Within r2SCAN meta-GGA, InF₃ (indium fluoride) in #63 is found to have a formation energy per atom of -2.79 eV/atom. Measurements on InF3 (R-3c) find a formation enthalpy of -1189 kJ/mol.

intermetallic BaAuZn₂ in #160 was studied in r2SCAN meta-GGA, where its ρλ figure of merit along the worst transport axis equals 35.8 ×10⁻¹⁶ Ω m².